orthorhombic Sc₂InYN₄ in Cmmm, orthorhombic by GGA-PBEsol (remark: doubtful) -> mean electronic dielectric constant ε_∞ 10.23, n_∞ (orientational average) 3.199
CaAgBiSe3 in P21/m by r²SCAN shifted to the HSE06 gap with spin–orbit coupling -> n(589 nm) at 27° from the a axis 3.90, index of refraction for b-polarized light (589 nm) 3.99, RI at 589 nm (15° from the c axis) 4.38
vertical Cu₂WS₄/HfSe₃ heterostructure of monolayers by r²SCAN+rVV10 with HSE06 band edges -> conduction-band offset (top layer minus the bottom layer) 0.761 eV
monoclinic OsBr₆Cl in C2/c, monoclinic, 189Os Mössbauer spectrum by r²SCAN+rVV10 -> osmium isomer shift δ_IS (rel. to Ir-189 source) 0.44 mm/s
rhombohedral HgCd₄Te₅ in R3m, rhombohedral by r²SCAN with spin–orbit coupling (remark: The undoped crystal's own electrons and holes change the coefficient by 10 μV/K or more up to 10¹⁸ per cm³ at 600 K and up to 10¹⁹ at 900 K, and the second set's often at heavier doping and lower temperature too. Those values, of which some even have their sign reversed, hang on the gap, and on giving electrons and holes the same relaxation time. r2SCAN usually makes a gap too narrow. HSE06 gives these bands a gap of 0.75 eV) -> undoped Seebeck coefficient at room temperature -508 μV/K, undoped Seebeck coefficient at 600 K -277 μV/K, undoped Seebeck coefficient at 900 K -197 μV/K
La2Cu3Ge in Fmmm by r²SCAN -> mean Bader basin volume V_Bader of La 22.8 Å³, mean Bader basin volume V_Bader of Cu 19.4 Å³, mean Bader basin volume V_Bader of Ge 25.3 Å³
monoclinic Zr₂SiSe₆ in Pm, monoclinic by r²SCAN+rVV10 -> magnetic moment per atom 0.00 μB/atom
orthorhombic CCl₃F in Pnma, orthorhombic by HSE06+D3(BJ) -> calculated direct band gap 6.535 eV
rhombohedral Y₆WO₁₂ (101̄1)/monoclinic AlNbO₄ (110) interface by r²SCAN+rVV10 with HSE06 band edges -> valence-band offset (film minus the substrate) 0.45 eV, conduction-band offset (film minus the substrate) -0.25 eV
CsKPbO3 in Cmcm by r²SCAN -> first-neighbor distance r(Pb–O) 2.04 angstrom, first-neighbor distance r(K–O) 2.56 angstrom, first-neighbor distance r(Cs–O) 3.11 angstrom
trigonal Sn₃S₅Se in P31m, trigonal, -0.75% (0001) biaxial strain by r²SCAN+D3(BJ) -> min. optical phonon freq. at Γ (imag. as negative) 70.44 cm^-1
tetragonal Ta₃Nb₂Au in P4/mmm, tetragonal, Heᵢ (q = 0) center, supercell of 24 atoms by r²SCAN+SOC -> DOS within ~0.4 eV of E_F 0.818 states/eV per atom